Simulation summary

* Si₅Ge₂CSn₂ (space group Imm2, orthorhombic): PBEsol unit cell volume (Z = 2) 415.7 Å³
* CrSb₂O₆ (space group P4₂/mnm, tetragonal): PET-OMat-S (machine-learned potential) unit cell volume (18 atoms) 218.1 Å³
* ZrMnSb (space group F4̄3m, cubic): r2SCAN unit cell volume 252.6 Å³, number of formula units Z 4
* rutile-type SiO₂: revPBE unit cell volume (6 atoms) 48.50 Å³
* ε-Fe: EAM (force field) unit cell volume (2 atoms) 23.89 Å³
* Au₆CdPb (space group Pmm2, orthorhombic): r2SCAN unit cell volume (8 atoms) 154.8 Å³, volume per atom 19.35 Å³
* Au₄AgIn₂Sn (space group Pmm2, orthorhombic): PET-OMat-S (machine-learned potential) unit cell volume 170.9 Å³, number of atoms in the cell 8, volume per atom 21.36 Å³
* AgNi₃Cu₃Al (space group R3m, rhombohedral): MACE-MPA-0 (machine-learned potential) unit cell volume (hexagonal axes, 24 atoms) 300.2 Å³
* Zr₃AlP (space group Cmcm, orthorhombic): r2SCAN unit cell volume 412.7 Å³, number of atoms in the cell 20, volume per atom 20.64 Å³
* LaAgMgSe₃ (space group P6₃/mmc, hexagonal): r2SCAN+rVV10 unit cell volume (12 atoms) 303.1 Å³
* NiCu6 (space group R-3m): r2SCAN unit cell volume (hexagonal axes) 238.1 Å³, number of formula units Z 3
* RuCoSi₄ (space group R3̄m, rhombohedral): r2SCAN unit cell volume (hexagonal axes, 36 atoms) 491.5 Å³
* hcp Ir (space group P6₃/mmc, hexagonal): PBEsol unit cell volume (2 atoms) 28.29 Å³
* Cs₃Tl₂GaO₆ (space group C2/m, monoclinic): HSE06 unit cell volume (24 atoms) 405.0 Å³, volume per atom 16.87 Å³
* Sc₂MgZrAs₄ (space group I4/mmm, tetragonal): r2SCAN unit cell volume (Z = 2) 330.7 Å³, volume per atom 20.67 Å³
* SrAl (space group P6₃/mmc, hexagonal): r2SCAN+rVV10 unit cell volume 294.2 Å³, number of formula units Z 4
* Pt8SiGe3 (space group I4/mmm): PET-OMat-S (machine-learned potential) unit cell volume (24 atoms) 402.0 Å³
* CoFe₂RuO₆ (space group R3, rhombohedral): r2SCAN+U unit cell volume (hexagonal axes, 30 atoms) 309.0 Å³, volume per atom 10.30 Å³
* Cu₂ThBr₆ (space group P3̄1m, trigonal): r2SCAN+D3(BJ) unit cell volume 248.8 Å³, number of atoms in the cell 9
* LaSeCl (space group F4̄3m, cubic): vdW-DF-C09 unit cell volume (Z = 4) 335.1 Å³, volume per atom 27.92 Å³
* MgGa₂TeSe₃ (space group P1, triclinic): MS1 unit cell volume 194.8 Å³, number of atoms in the cell 7, volume per atom 27.83 Å³
* Fe₂ZrF₁₀ (space group P6̄m2, hexagonal): r2SCAN unit cell volume (39 atoms) 560.8 Å³
* RbAl(SeO₄)₂ (space group C2/m, monoclinic): r2SCAN unit cell volume (Z = 2) 389.0 Å³
* BaSrNb₂O₆ (space group P4/mmm, tetragonal): r2SCAN unit cell volume 134.7 Å³, number of atoms in the cell 10
* V₄Si₃Ge (space group Pmmm, orthorhombic): PBE unit cell volume 107.1 Å³, number of formula units Z 1
* TlAuSe₂ (space group Pmmm, orthorhombic): HSEsol unit cell volume (4 atoms) 110.1 Å³
* PbSiO₃ (space group Pm3̄m, cubic): PBEsol unit cell volume 50.92 Å³, number of formula units Z 1
* La9Sb5O5 (space group P4/n): r2SCAN+rVV10 unit cell volume (38 atoms) 1016 Å³
* cubic perovskite KMnF₃: PBE0 unit cell volume (5 atoms) 74.50 Å³
* rock-salt GaAs (space group Fm3̄m, cubic): PBE unit cell volume 156.8 Å³, number of atoms in the cell 8
* Li₃Cu₃Ta₂S₈ (space group I222, orthorhombic): r2SCAN unit cell volume (Z = 2) 703.7 Å³
* V₆CN₅ (space group P2/m, monoclinic): r2SCAN unit cell volume (12 atoms) 104.5 Å³, volume per atom 8.708 Å³